Calculated properties

compound & space group & method & electronic density of states at the Fermi level N(E$_{F}$) [per eV per atom] \\
\hline
Ag$_{5}$Au$_{6}$ & C2/m & r2SCAN meta-GGA & 0.26 \\
HfRh$_{2}$Cu & Fm$\bar{3}$m & r2SCAN meta-GGA & 0.70 \\
B19 MoRh & - & r2SCAN meta-GGA & 0.74 \\
Ir$_{2}$CuGe & Fm$\bar{3}$m & r2SCAN meta-GGA & 0.30 \\